Computed values

Task: estimate the DFT-r2SCAN result for NiCr2S4 (Fd-3m).
Answer: imaginary part of the dielectric constant due to interband transitions at 3 eV 7.6 and imaginary part of the dielectric constant due to interband transitions at 5 eV 5.8

Task: estimate the DFT-r2SCAN result for YSc2PtGa3Ge2 (Amm2).
Answer: C11 190 GPa, C12 67.7 GPa, C13 70.7 GPa, C22 119 GPa, C23 82.9 GPa and C33 149 GPa